Calculations on Y$_5$PdZn$_4$ [P4/mmm] with DFT (r2SCAN) yield a perceptual lightness L* of 74, a redness (a*) of 0.00, a b* (CIELAB color) of 2 and a colour coordinate C* (CIELAB) of 2. With r²SCAN+rVV10 with HSE06 band edges, we obtain for I4/mcm Ba3SiO5(001) on R-3c Ga2O3(01-12) a valence band offset (Ba$_3$SiO$_5$ relative to Ga$_2$O$_3$) of 2.15 eV and a conduction band offset (Ba$_3$SiO$_5$ relative to Ga$_2$O$_3$) of 2.45 eV. With r²SCAN+rVV10, we obtain for BaCaMgBi$_2$ [Cmc2$_1$] a nearest-neighbour Mg–Bi distance of 2.90 Å, a nearest-neighbour Ca–Bi distance of 3.24 Å and a nearest-neighbour Ba–Bi distance of 3.55 Å. Calculations on MgAl$_2$Se$_4$ [I$\bar{4}$2m] with WC yield a volume of 24.7 Å3/atom. Calculations on Y4ZnS2 [Cmcm] with DFT (r2SCAN) yield a mass density of 4.76 g cm⁻³. Calculations on Ca vacancy in SrCaNF [R3m] with hybrid DFT (HSE06) (remark: further charges may be stable) yield a (+4/+3) defect level below the bottom of the conduction band of 2.11 eV, a (−1/−2) defect level above the top of the valence band of 1.20 eV and a (−1/−2) defect level below the bottom of the conduction band of 1.65 eV. Calculations on neodymium gallate (001) [Pnma] on strontium titanate (110) [Pm$\bar{3}$m] with r²SCAN+rVV10 yield an ideal work of separation (W$_{sep}$) of 3.18 J/m^2, a shortest distance across the interface of 1.96 Å and an interfacial dipole of 0.240 eV. Calculations on W$_2$MoPd [P4/mmm] with DFT-PBEsol yield a ρλ perpendicular to the c-axis of 8.892 10⁻¹⁶ Ω m² and a ρλ along the c-axis of 7.002 10⁻¹⁶ Ω m². Calculations on Be substituting for B in takedaite (Ca$_3$(BO$_3$)$_2$) with r²SCAN with HSE06 band edges (remark: further charges may be stable) yield a FWHM at room temperature of the luminescence from electron capture by a centre of charge 0 of 0.80 eV. With r²SCAN+rVV10, we obtain for CaAg2GeSe4 [Pmn21] an E$_f$ of -0.68 eV/atom. Calculations on Cs6O2Te [P31m] with r²SCAN+rVV10 shifted to the HSE06 gap yield an ordinary refractive index at 589 nm of 2.03 and a refractive index along the c axis at 589 nm of 2.09. Calculations on Y$_2$FeIrAl$_4$ [Amm2] with DFT (r2SCAN) yield a volume of 18.7 Å3/atom.